{"compound": "BaAu2SnSe4", "space_group": "I222", "method": "DFT-r2SCAN", "unit-cell volume (16 atoms) [Å³]": 476.9}
{"compound": "Hf2CB", "space_group": "R-3m", "method": "optB88-vdW", "unit cell volume (hexagonal axes, 12 atoms) [Å³]": 159.5}
{"compound": "LaAlP2O6", "space_group": "#166", "method": "DFT-r2SCAN", "unit cell volume (hexagonal axes, 30 atoms) [Å³]": 345.9}
{"compound": "MoNi5", "space_group": "Cmmm", "method": "DFT-r2SCAN", "unit cell volume [Å³]": 134.4, "number of atoms in the cell": 12, "volume per atom [Å³]": 11.20}
{"compound": "Li7NbO6", "space_group": "#146", "method": "DFT-r2SCAN", "cell volume V (hexagonal axes) [Å³]": 382.8, "number of formula units Z": 3, "volume per atom [Å³]": 9.113}
{"compound": "Ti3Ir2CoIn2Al", "space_group": "Amm2", "method": "MACE-MPA-0 (machine-learned potential)", "cell volume [Å³]": 288.7, "number of atoms in the cell": 18, "volume per atom [Å³]": 16.04}
{"compound": "RhGe", "space_group": "#62", "method": "DFT-r2SCAN", "cell volume [Å³]": 120.9, "number of formula units Z": 4, "volume per atom [Å³]": 15.12}
{"compound": "CdZn2Te3", "space_group": "#156", "method": "DFT-PBEsol", "conventional cell volume (12 atoms) [Å³]": 360.1}
{"compound": "Na2Os2O9", "space_group": "#148", "method": "DFT-r2SCAN", "unit cell volume (hexagonal axes, Z = 3) [Å³]": 581.1}
{"compound": "KAg3HgC6N6", "space_group": "#149", "method": "DFT-PBEsol", "remark": "doubtful: it relaxed to a cell whose proportions differ from the given one's by over 8%", "cell volume [Å³]": 333.2, "number of atoms in the cell": 17, "volume per atom [Å³]": 19.60}
{"compound": "ordered Si0.5Ge0.5", "space_group": "#44", "method": "DFT (LDA)", "volume of the unit cell (12 atoms) [Å³]": 247.2, "volume per atom [Å³]": 20.60}
{"compound": "CsCdBr3", "space_group": "Cmcm", "method": "HSEsol", "volume of the conventional unit cell (20 atoms) [Å³]": 759.4}
{"compound": "Ca3Zn2Ga", "space_group": "P4/mmm", "method": "DFT-HSE06", "cell volume (Z = 1) [Å³]": 151.7}
{"compound": "CaCo2Ga9", "space_group": "#191", "method": "DFT-r2SCAN", "cell volume [Å³]": 200.5, "number of atoms in the cell": 12}
{"compound": "Tb2Ni2Al", "space_group": "Immm", "method": "DFT-r2SCAN", "volume of the conventional unit cell [Å³]": 186.0, "number of atoms in the cell": 10}
{"compound": "KCa4Hg2TlC16", "space_group": "C2/m", "method": "r2SCAN+rVV10", "unit cell volume (96 atoms) [Å³]": 1525}
{"compound": "CsRb2CeCl6", "space_group": "#14", "method": "r2SCAN+U", "volume of the conventional unit cell (20 atoms) [Å³]": 750.4, "volume per atom [Å³]": 37.52}
{"compound": "Bi2S2ICl", "space_group": "#31", "method": "SevenNet-0+D3(BJ) (machine-learned potential)", "cell volume V (12 atoms) [Å³]": 328.7}
{"compound": "Ti2MoAu", "space_group": "Fm-3m", "method": "DFT (LDA)", "unit cell volume [Å³]": 243.7, "number of formula units Z": 4, "volume per atom [Å³]": 15.23}
{"compound": "LaAuSb2", "space_group": "P4/nmm", "method": "DFT-PBEsol", "conventional cell volume [Å³]": 202.3, "number of atoms in the cell": 8}
{"compound": "Y3Ir2", "space_group": "#148", "method": "DFT-r2SCAN", "cell volume V (hexagonal axes) [Å³]": 1054, "number of formula units Z": 9, "volume per atom [Å³]": 23.43}
{"compound": "NbC", "space_group": "#187", "method": "DFT-r2SCAN", "unit-cell volume [Å³]": 23.20, "number of formula units Z": 1}
{"compound": "CuO", "space_group": "P42/mmc", "method": "r2SCAN+rVV10", "volume of the conventional unit cell (4 atoms) [Å³]": 42.60}
{"compound": "Cu8V7WO32", "space_group": "#1", "method": "r2SCAN+U+rVV10", "volume of the unit cell [Å³]": 516.0, "number of formula units Z": 1}
{"compound": "Mg5ZnSe3Te3", "space_group": "P3m1", "method": "DFT-r2SCAN", "volume of the unit cell [Å³]": 348.4, "number of formula units Z": 1}
{"compound": "Sc11Nb3O24", "space_group": "#1", "method": "DFT-r2SCAN", "conventional cell volume (38 atoms) [Å³]": 431.7}
{"compound": "LaCuF6", "space_group": "#148", "method": "SevenNet-l3i5 (machine-learned potential)", "remark": "doubtful: it relaxed to a cell whose proportions differ from the given one's by over 8%", "conventional cell volume (hexagonal axes) [Å³]": 427.1, "number of formula units Z": 3}
{"compound": "MgAgCu", "space_group": "#74", "method": "DFT (LDA)", "unit cell volume (12 atoms) [Å³]": 188.3}
{"compound": "Yb3ZrF10", "space_group": "Cmcm", "method": "PBE0", "unit cell volume [Å³]": 737.0, "number of atoms in the cell": 56}
{"compound": "Cr3Ni6Rh2", "space_group": "#2", "method": "DFT-r2SCAN", "unit cell volume [Å³]": 129.4, "number of atoms in the cell": 11, "volume per atom [Å³]": 11.76}
{"compound": "Ni2SiSe4", "space_group": "#227", "method": "DFT-r2SCAN", "volume of the conventional unit cell (Z = 8) [Å³]": 1053}
{"compound": "Cu2FeAlO4", "space_group": "#164", "method": "PET-OMat-S (machine-learned potential)", "unit cell volume [Å³]": 83.58, "number of atoms in the cell": 8}